CoNiCu2 in P4mm, #99 by DFT (LDA) => conventional cell volume 41.88 Å³, number of atoms in the cell 4, volume per atom 10.47 Å³